Calculations on holes in rock-salt BaTe [Fm-3m] with r2SCAN with spin–orbit coupling yield a maximum S²σ/τ at room temperature for abs(S) ≥ 100 μV/K of 6.7 ×10¹⁰ W/(m K² s) and a maximum S²σ/τ at 600 K for abs(S) ≥ 100 μV/K of 26 ×10¹⁰ W/(m K² s).

Calculations on a V<sub>Ga</sub><sup>0</sup> center in Ti<sub>10</sub>Ga<sub>6</sub>C [P-31m] (Ga-rich conditions) with r2SCAN yield an E<sub>f</sub> (unrelaxed) of 3.25 eV and a ΔM<sub>tot</sub> of 0.0 Bohr magnetons.